Calculated properties

Calculations on HfZrV2As2 (No. 107) with DFT (r2SCAN) yield an energy above hull of 7 meV/atom, a cohesive energy of 5.45 eV/atom, a states at Fermi level of 0.50 per eV per atom, an unenhanced Sommerfeld coefficient of 7.14 mJ/(mol K²), a density of 8.71 g/cm³ and a formation energy with spin-orbit coupling of -0.925 eV/atom.